Simulation summary

compound & space group & method & result \\
\hline
PRhRu & F-43m & PET-OMAD-S (machine-learned potential) & frequency of the lowest Γ-point optical mode (negative values denote imaginary frequencies) 216.0 1/cm; isotropically averaged linear thermal expansion coefficient (TEC) at 300 K 8.163 10⁻⁶/K; mode-averaged Grüneisen parameter at T = 300 K 1.919; molar heat capacity at constant pressure and 300 K 67.98 J/(mol K); entropy at 298.15 K 80.85 J/(mol K) \\
Nb13Rh3 & Amm2 & DFT (r2SCAN) & E above hull 43 meV atom⁻¹; cohesive energy (E_coh) 6.45 eV per atom; N(EF) 0.75 per eV per atom; unrenormalized Sommerfeld coefficient γ0 28.3 mJ/(mol K²); calculated density 9.17 g/cm^3 \\
CaNi2Ga & P63/mmc & PBEsol+DMFT & Sommerfeld coefficient γ 7.644 mJ/(mol K²) \\
Cr3VW & Cmcm & DFT (r2SCAN) & E above hull 101 meV atom⁻¹; cohesive energy (E_coh) 4.55 eV per atom; N(EF) 0.39 per eV per atom; unrenormalized Sommerfeld coefficient γ0 4.55 mJ/(mol K²); calculated density 9.87 g/cm^3; spin-orbit-corrected formation energy per atom 0.073 eV per atom \\
GaNi5P & P4/mmm & PBEsol+DMFT & Sommerfeld coefficient γ 3.318 mJ/(mol K²) \\
Nb3V3Rh2 & R32 & DFT (r2SCAN) & E above hull 43 meV atom⁻¹; cohesive energy (E_coh) 5.82 eV per atom; N(EF) 0.57 per eV per atom; unrenormalized Sommerfeld coefficient γ0 10.80 mJ/(mol K²); calculated density 8.67 g/cm^3 \\
Ca5Cu2Ag & I4/mcm & DFT (r2SCAN) & E above hull 0.0 meV atom⁻¹; cohesive energy (E_coh) 2.78 eV per atom; N(EF) 0.56 per eV per atom; unrenormalized Sommerfeld coefficient γ0 10.56 mJ/(mol K²); calculated density 3.26 g/cm^3 \\
N2S6V & R3 & PBEsol+DMFT & Sommerfeld coefficient γ 12.735 mJ/(mol K²) \\